Calculated properties

BiCoIrO6 (space group P42nm) by r2SCAN+U => vibrational free energy (50 K) 65 meV/atom, vibrational free energy (100 K) 63 meV/atom, vibrational free energy (200 K) 54 meV/atom, vibrational free energy (298 K) 38 meV/atom, vibrational free energy (600 K) -50 meV/atom, vibrational free energy (1000 K) -221 meV/atom
Br6SeSn4 (space group Cm), 119Sn Mössbauer spectroscopy by r2SCAN+rVV10 => mean isomer shift against CaSnO3 or SnO2 3.86 mm/s
O4PdZn2 (space group Imma), temp. 300 K by r2SCAN meta-GGA => median free path (heat carriers) 150 nm, median speed (heat carriers) 3.0 km/s, median lifetime (heat carriers) 35 ps
La2P3Pd4 (space group I-4m2) by DFT (PBEsol) => lowest optical phonon at the zone centre (negative if imaginary) 66.58 cm⁻¹
CaMn2O6Zr (space group R3) by r2SCAN with spin–orbit coupling => spin magnetisation 0.80 T
C2GaMgV4 (space group P-6m2) by PET-OMAD-S (machine-learned potential) => elastic constant C44 88.20 GPa, Poisson's ratio (Hill average) 0.237, longitudinal speed of sound in a polycrystal 6.821 km/s, transverse speed of sound in a polycrystal 4.004 km/s, elastic Debye temperature 574.0 K
AsGaO4 (space group C2221), electron carriers by HSE06 with spin–orbit coupling => Seebeck coefficient at 600 K (doping 1e+18 per cm³) -483 μV/K, Seebeck coefficient at 600 K (doping 1e+19 per cm³) -288 μV/K, Seebeck coefficient at 600 K (doping 1e+20 per cm³) -117 μV/K
marcasite-type RuSb2 (space group Pnnm) by r2SCAN meta-GGA => mean electronic permittivity 21.59
GaO3Y (space group Imma) by DFT (PBEsol) => elastic Debye temperature 481.4 K
Be2GeSiP4 (space group I-4) by r2SCAN meta-GGA (remark: signs depend on the cell's orientation) => piezoelectric strain coefficient (d14) -1.8 pC/N, piezoelectric strain coefficient (d15) 0.0 pC/N, piezoelectric strain coefficient (d31) -0.1 pC/N, piezoelectric strain coefficient (d36) -1.4 pC/N
Ba4InGe3 (space group Pmm2) by r2SCAN meta-GGA => mean Bader basin volume (Ba) 32.3 Å³, mean Bader basin volume (In) 40.3 Å³, mean Bader basin volume (Ge) 37.6 Å³
IrPd (space group P-6m2) by HSE06 hybrid DFT (remark: without LO-TO splitting) => top optical phonon 206 cm-1
C2CaCrFe (space group I-4m2) by r2SCAN meta-GGA => mean Bader basin volume (Ca) 13.4 Å³, mean Bader basin volume (Cr) 9.5 Å³, mean Bader basin volume (Fe) 10.4 Å³, mean Bader basin volume (C) 14.6 Å³
Y4MgAl12 (space group Im-3m) by r2SCAN meta-GGA => electrons per atom (filled shells, Y 4d) 2.4, band centre from the Fermi level (filled shells, Y 4d) -2.20 eV, electrons per atom (filled shells, Al 3p) 2.2, band centre from the Fermi level (filled shells, Al 3p) -3.19 eV
Al2S2Se (space group C2/m), nanosheet, 1-layer-thick film by HSE06+D3 (remark: doubtful) => hole mass (harmonic mean over directions) 0.411 m_e
Cd6Co2Ni3Rh (space group Immm) by LDA (VWN) => density of states within about 0.4 eV of the Fermi level 1.167 states/eV per atom, largest spin moment on one atom 0.001 μB
NiPt2Sc2Zn (space group Ibam) by r2SCAN meta-GGA => states at the Fermi level per eV per atom of its element (Sc 3d) 0.42, states at the Fermi level per eV per atom of its element (Ni 3d) 0.35, states at the Fermi level per eV per atom of its element (Pt 5d) 0.092, states at the Fermi level per eV per atom of its element (Zn 3d) 0.006
Ca3Ge2In3Ni (space group P-62m) by r2SCAN meta-GGA => absorption of a small sphere in water (400 to 700 nm) 16 μm²/μm³, absorption of a small sphere in water (700 to 1350 nm) 4.2 μm²/μm³
O3PbSe (space group P21/c) by r2SCAN shifted to the HSE06 gap with spin–orbit coupling => onset of direct absorption at 1 per μm 4.34 eV, calculated onset above band gap 0.15 eV, onset of direct absorption at 10 per μm 4.54 eV, direct absorption at 589 nm 0.00 per μm, efficiency of an ideal solar cell 0.5 μm thick by direct absorption 0.0 %
Ca4IrAg (space group C2/c) by r2SCAN meta-GGA => colour CIELAB (L*) 80, colour CIELAB (a*) -1, colour CIELAB (b*) 10, colour CIELAB (C*) 10
SrPd6Ge4 (space group P-6m2) by r2SCAN meta-GGA => width of hyperbolic range 0.00 eV, mean interband ε2 from 800 to 2500 nm 42
Cr4Mo5V (space group P4/mmm) by r2SCAN meta-GGA => unscreened plasma energy of free electrons 5.74 eV, least unscreened plasma energy over polarisations 5.29 eV, lowest plasmon 11.05 eV, sunlight absorbed by an opaque piece 35 %, daylight through a 10 nm film 12 %, width of hyperbolic range 0.00 eV
Al3Hf12Ti (space group P4/mmm) by r2SCAN meta-GGA => states at the Fermi level per eV per atom of its element (Hf 5d) 0.92, states at the Fermi level per eV per atom of its element (Ti 3d) 1.37, states at the Fermi level per eV per atom of its element (Al 3p) 0.30
Co5Ga4Mn (space group P4/mmm) by HSE06 hybrid DFT => calculated band gap 0.00 eV